r2SCAN meta-GGA gives AlTi₂N (R3̄m) a minimum titanium–nitrogen bond distance d_min of 2.08 Å and a minimum titanium–aluminum bond distance d_min of 2.85 Å.
r2SCAN meta-GGA gives Ir₂Ni₅Fe (Pbam) a smallest nickel–nickel separation d_min of 2.53 Å, a minimum iron–iridium bond distance d_min of 2.54 Å and a minimum nickel–iridium bond distance d_min of 2.54 Å.
r2SCAN meta-GGA gives Rb2K2RhO4 (C2/m) a minimum rhodium–oxygen bond distance d_min of 1.91 Å, a minimum potassium–oxygen bond distance d_min of 2.73 Å and a minimum rubidium–oxygen bond distance d_min of 2.78 Å.
r2SCAN meta-GGA predicts that tetragonal Ni₂BaAs₂ has a minimum nickel–arsenic bond distance d_min of 2.34 Å and a minimum barium–arsenic bond distance d_min of 3.45 Å.
r²SCAN+rVV10 gives RbCdI3·H2O (Cc) a minimum oxygen–hydrogen bond distance d_min of 0.97 Å, a minimum cadmium–iodine bond distance d_min of 2.75 Å and a minimum rubidium–oxygen bond distance d_min of 2.87 Å.
r2SCAN meta-GGA gives Ti4VRu3 (Pmmm) a minimum titanium–ruthenium bond distance d_min of 2.63 Å and a minimum titanium–vanadium bond distance d_min of 2.67 Å.
r²SCAN+rVV10 predicts that Cu₃Ca₂ (P3̄m1) has a smallest copper–copper separation d_min of 2.41 Å and a minimum calcium–copper bond distance d_min of 2.81 Å.
r2SCAN meta-GGA predicts that SmIr2P2 (P4/nmm) has a minimum iridium–phosphorus bond distance d_min of 2.33 Å and a minimum samarium–phosphorus bond distance d_min of 3.10 Å.
r²SCAN+rVV10 gives Ta₂TeSe₈ (I422) a smallest selenium–selenium separation d_min of 2.44 Å, a minimum tantalum–selenium bond distance d_min of 2.60 Å and a smallest tellurium–tellurium separation d_min of 2.72 Å.
r2SCAN meta-GGA predicts that Ga₄Au₃NiCa₂ (P4̄m2) has a minimum gold–gallium bond distance d_min of 2.49 Å, a minimum nickel–gallium bond distance d_min of 2.49 Å and a minimum calcium–gold bond distance d_min of 3.22 Å.
r²SCAN+rVV10 gives KNaAg2I4 (I222) a minimum silver–iodine bond distance d_min of 2.69 Å, a minimum sodium–iodine bond distance d_min of 3.04 Å and a minimum potassium–iodine bond distance d_min of 3.57 Å.
r2SCAN meta-GGA predicts that PbRbPO₄ (P2₁/m) has a minimum phosphorus–oxygen bond distance d_min of 1.53 Å, a minimum lead–oxygen bond distance d_min of 2.33 Å and a minimum rubidium–oxygen bond distance d_min of 2.90 Å.
r2SCAN meta-GGA gives Nb₇LaO₁₉ (P321) a minimum niobium–oxygen bond distance d_min of 1.85 Å and a minimum lanthanum–oxygen bond distance d_min of 2.45 Å.
r2SCAN meta-GGA gives ScPt2Sn (Fm-3m) a minimum platinum–tin bond distance d_min of 2.84 Å and a minimum scandium–platinum bond distance d_min of 2.84 Å.
r2SCAN meta-GGA gives AuSn (Cmcm) a minimum gold–tin bond distance d_min of 2.82 Å.
r2SCAN meta-GGA predicts that Ga₃PdMg₂ (P6₃/mmc) has a smallest gallium–gallium separation d_min of 2.57 Å, a minimum palladium–gallium bond distance d_min of 2.62 Å and a minimum magnesium–gallium bond distance d_min of 3.02 Å.